Simulation summary

Formula & Space group & System & Functional & Remark & r2SCAN dissociative adsorption energy of CH$_{4}$ (adjacent fragments) [eV] \\
\hline
ordered In$_{0.75}$Ga$_{0.25}$Sb & I$\bar{4}$2m, no. 121 & (102)-oriented surface & r2SCAN & on (102), C next to Ga, H to Sb & 0.84 \\